Calculated properties

formula; space group; case; theory; remark; result
CaNiRhSi2; I-4m2; -; DFT-r2SCAN; -; "400–700 nm absorption cross section per volume of a sphere in water in the small-particle limit 23 μm²/μm³; 700–1350 nm absorption cross section per volume of a sphere in water in the small-particle limit 5.7 μm²/μm³"
SnInY(112̄0) surface; P3m1; thickness t = 6.9 Å; DFT-PBEsol; -; surface energy per unit area 0.74 J m⁻²
BiAg₂O₃; Pnn2; electron transport; r2SCAN + SOC; The undoped crystal's own electrons and holes change the coefficient by 10 μV/K or more up to 10¹⁹ per cm³ at 900 K, and the second set's often at heavier doping and lower temperature too. Those values, of which some even have their sign reversed, hang on the gap, and on giving electrons and holes the same relaxation time. r2SCAN usually makes a gap too narrow. HSE06 gives these bands a gap of 1.50 eV; "Seebeck coefficient S at T = 900 K and doping concentration 1e+18 cm⁻³ 78 uV/K; Seebeck coefficient S at T = 900 K and doping concentration 1e+19 cm⁻³ -478 uV/K; Seebeck coefficient S at T = 900 K and doping concentration 1e+20 cm⁻³ -360 uV/K; Seebeck coefficient S at T = 900 K and doping concentration 1e+21 cm⁻³ -163 uV/K"
C₂₈H₁₆Cu₂FeN₁₂; P1̄; O dopant on a N site (ON), crystallographic site 2i, (x, y, z) = (0.2, 0.79, 0.02); r2SCAN+rVV10 with HSE06 band edges; -; "zero-phonon energy for hole capture at a centre of charge 0 1.72 eV; Franck–Condon shift for hole capture at charge 0 0.24 eV; ⟨ħω⟩ (h⁺ capture, initial q = 0) 96 meV; classical activation barrier to radiationless hole capture at a centre of charge 0 2.27 eV; emission maximum assuming radiative hole capture by a center of charge 0 1.48 eV; emission FWHM at 300 K for hole capture in charge state 0 0.37 eV"